{"formula": "rhombohedral Zn5S2Se2Te", "sg": "R3m", "case": "+3% (10-10) biaxial strain, out-of-plane dimension fixed", "xc": "MACE-MPA-0 (machine-learned potential)", "E_strain [meV/atom]": 16.05, "average in-plane stress (tensile positive) [GPa]": 3.413}
{"formula": "glassy Ti18.5Hf8.4Ta5.5O67.6", "xc": "r2SCAN+rVV10", "remark": "a learned potential made the glass; this method failed its lab check; its conductivities tend to be low", "thermal conductivity (Allen-Feldman, 100 K) [W/mK]": 0.405, "thermal conductivity (Allen-Feldman, 150 K) [W/mK]": 0.592, "thermal conductivity (Allen-Feldman, 200 K) [W/mK]": 0.735, "thermal conductivity (Allen-Feldman, 250 K) [W/mK]": 0.841, "thermal conductivity (Allen-Feldman, 400 K) [W/mK]": 1.02, "thermal conductivity (Allen-Feldman, 500 K) [W/mK]": 1.08}
{"formula": "TiRuIrIn", "sg": "F-43m", "case": "193Ir Mössbauer spectrum", "xc": "r²SCAN", "Ir isomer shift relative to Ir metal [mm/s]": -0.25, "QS(Ir) [mm/s]": 0.00}
{"formula": "La2Pd3CuAl4", "sg": "P-4m2", "xc": "r²SCAN", "Cu–Al nearest-neighbor distance [Å]": 2.51, "Pd–Al nearest-neighbor distance [Å]": 2.51, "La–Pd nearest-neighbor distance [Å]": 3.29}